Calculated properties

bct In by r²SCAN → conventional cell volume (2 atoms) 52.69 Å³, volume per atom 26.35 Å³
orthorhombic La₂ZrSeS₄ in Pbam by r²SCAN+rVV10 → cell volume V 374.1 Å³, number of atoms in the cell 16, volume per atom 23.38 Å³
CoNiBe2 in P4/mmm by r²SCAN → cell volume V (4 atoms) 34.16 Å³
orthorhombic W₃C in Pnma by r²SCAN → cell volume 208.8 Å³, number of atoms in the cell 16
rhombohedral Bi₂TeS in R3m by HSE → unit cell volume (hexagonal axes) 338.3 Å³, number of formula units Z 3
tetragonal Co₂CuAl in P4/mmm by EAM (force field) → conventional cell volume 50.35 Å³, number of formula units Z 1
monoclinic Ru₂SiO₆ in P2₁ by r²SCAN → volume of the unit cell (Z = 8) 796.3 Å³
mullite-type Bi₂Fe₄O₉ by r²SCAN+D4 → cell volume V 402.0 Å³, number of formula units Z 2, volume per atom 13.40 Å³
orthorhombic TiNb₂Ge₆ in C222 by PET-OMat-S (machine-learned potential) → cell volume 295.0 Å³, number of formula units Z 2, volume per atom 16.39 Å³
orthorhombic MgNiPd₃Ag₄ in Imm2 by BEEF-vdW → volume of the conventional unit cell 298.3 Å³, number of atoms in the cell 18
AlCl4 in C2/m by r²SCAN+rVV10 → conventional cell volume (20 atoms) 531.0 Å³, volume per atom 26.55 Å³
tetragonal CsTaAs₂ in I-42d by rSCAN → unit cell volume (16 atoms) 613.1 Å³
hexagonal AlBNSb in P-6m2 by PBE+D3(BJ) → volume of the unit cell (Z = 1) 63.89 Å³, volume per atom 15.97 Å³
dhcp Al in P6₃/mmc by EAM (force field) → volume of the conventional unit cell 66.46 Å³, number of atoms in the cell 4, volume per atom 16.61 Å³
Co3SiAl2 in P4/mmm by GGA-PBEsol → volume of the unit cell 65.87 Å³, number of formula units Z 1
tetragonal BaRh₂B₂ in I4/mmm by r²SCAN → cell volume V (10 atoms) 174.9 Å³